DFT results

r2SCAN with HSE06 band edges run on Ge(110) covered by C₄₉-TiSi₂ finished: n-type Schottky barrier height = 0.556 eV, p-type Schottky barrier height = 0.0967 eV
r²SCAN run on Ni2VTe3 (space group P63/mmc) finished: shear modulus = 33 GPa, elastic modulus (E) = 84 GPa